At the GGA-PBEsol level, tetragonal BaBe<sub>2</sub>N<sub>2</sub> (I4/mcm) shows a lowest optical phonon frequency at Γ (imaginary shown as negative) of 85.00 cm^-1, a direction-averaged lattice contribution to the thermal conductivity at 300 K of 11.68 W/(m·K), a lattice thermal conductivity κ<sub>⊥</sub> (normal to c) at 300 K of 15.15 W/(m·K), a lattice thermal conductivity κ<sub>L</sub> along c at 300 K of 4.721 W/(m·K) and an average lattice thermal conductivity of the isotopically pure crystal at 300 K of 11.73 W/(m·K). At the r²SCAN level, L21 AlAu<sub>2</sub>Sc shows a ρ of 11.01 g/cm³, an E<sub>hull</sub> (compound itself excluded from the hull) of 30 meV per atom, a cohesive energy of 4.35 eV/atom and a DOS at E<sub>F</sub> of 0.44 per eV per atom. According to r²SCAN+U, tetragonal FeO<sub>4</sub>Pa (I4<sub>1</sub>md) has a ρ of 7.43 g/cm³. At the GGA-PBEsol level, tetragonal PbS<sub>2</sub>Y (P4/mmm) shows a K<sub>0</sub> of 75 GPa. According to HSE, tetragonal CsI<sub>2</sub>Tl (P4/mmm) has a calculated smallest valence-to-conduction band separation at the same k-point of 3.83 eV. According to WC, cubic AlRh<sub>4</sub>Zn<sub>3</sub> (Im-3m) has a density of electronic states g(E) within roughly 0.4 eV on either side of the Fermi level of 0.562 states/eV per atom. According to r²SCAN+rVV10, monoclinic Ag<sub>2</sub>S<sub>3</sub>Te (Cc) has a lowest Γ-point optical vibrational wavenumber of 37 cm^-1 and a highest zone-centre vibrational frequency including the LO shift of 364 cm^-1. At the r²SCAN level, SnS, doped with 10^19.6 cm⁻³ Na, grown at 500 °C with anion share 1 and 10^−4 bar of hydrogen, annealed at 350 °C (remark: hydrogen from H2 or its compound with the anion, whichever gives it the lower chemical potential) shows a log10 of the hole concentration in cm⁻³ of 20.08, a log₁₀ of the charge carried by compensating defects in e per cm³ of 13.6, a solid solubility as log10(atoms/cm³) of 20.48 and a dopant supersaturation of -0.252 eV. According to HSE06+D3, tetragonal LaOI (lanthanum oxyiodide) (P4/nmm) has a magnetization M of 0.00 μB/atom. At the Buckingham (force field) level, anatase (titanium dioxide) ((110) biaxial strain, ε = +4.5%) shows a total energy per atom referenced to zero strain of 27.19 meV per atom and a direction-averaged in-plane stress σ<sub>ip</sub> (positive for tension) of 8.304 GPa. At the r²SCAN level, monoclinic O<sub>6</sub>ThZr<sub>2</sub> (C2/c) shows a ρ of 7.11 g/cm³, an E<sub>hull</sub> (compound itself excluded from the hull) of 48 meV per atom and a cohesive energy of 7.66 eV/atom. At the GGA-PBEsol level, monoclinic AlInN<sub>2</sub> (Cm) (remark: doubtful) shows a low-frequency dielectric constant of 10.9. At the GGA-PBEsol level, GaAlN2 (P3m1) shows a lowest optical phonon frequency at Γ (imaginary shown as negative) of 116.1 cm^-1, a direction-averaged lattice contribution to the thermal conductivity at 300 K of 134.6 W/(m·K), a lattice thermal conductivity κ<sub>⊥</sub> (normal to c) at 300 K of 163.0 W/(m·K), a lattice thermal conductivity κ<sub>L</sub> along c at 300 K of 77.86 W/(m·K) and an average lattice thermal conductivity of the isotopically pure crystal at 300 K of 143.9 W/(m·K). At the r²SCAN+rVV10 level, orthorhombic Na<sub>3</sub>PdSr (Cmcm) shows a calculated band-gap energy of 0.00 eV. According to PET-OMAD-S (machine-learned potential), Ag2SiO3 (Cmcm) has a lowest optical phonon frequency at Γ (imaginary shown as negative) of 22.61 cm^-1. According to GGA-PBE, trigonal C<sub>6</sub>Ge<sub>2</sub>PbSi<sub>3</sub> (P31m) has a m<sub>e</sub>* of 0.40 m₀. At the r²SCAN level, TiNbAlC (P-6m2) shows an elastic tensor component C<sub>33</sub> of 296.3 GPa, an elastic tensor component C<sub>44</sub> of 133.2 GPa, a Poisson's ratio (Hill) of 0.207, a polycrystalline longitudinal elastic wave velocity v<sub>l</sub> of 7.957 km/s, an aggregate shear-wave velocity V<sub>S</sub> of 4.834 km/s and an elastic-constant Debye temperature T<sub>D</sub> of 657.5 K. According to r²SCAN+rVV10, rhombohedral Ac<sub>2</sub>BiI<sub>2</sub> (R-3m) has a cell volume per atom of 43.6 A^3/atom. According to r²SCAN, K2SnSb2Te6 (P-31m) has a ρ of 4.84 g/cm³, an E<sub>hull</sub> (compound itself excluded from the hull) of 38 meV per atom, a cohesive energy of 2.63 eV/atom and a DOS at E<sub>F</sub> of 0.22 per eV per atom. At the SevenNet-l3i5 (machine-learned potential) level, rhombohedral RhRu<sub>5</sub> (R32) shows a cell volume per atom of 13.9 A^3/atom. According to GGA-PBEsol, cubic AlGaPt (F-43m) has a ρ of 9.42 g/cm³ and a DOS at E<sub>F</sub> of 0.38 per eV per atom. At the HSE level, BaMg2As2 (I4/mmm) shows a calculated smallest valence-to-conduction band separation at the same k-point of 1.76 eV. According to LDA, LiCuAl (Pnma) has a cell volume per atom of 12.6 A^3/atom. At the r²SCAN level, monoclinic CdF<sub>5</sub>Fe (C2/c) shows a ρ of 4.43 g/cm³, an E<sub>hull</sub> (compound itself excluded from the hull) of 34 meV per atom and a cohesive energy of 3.98 eV/atom.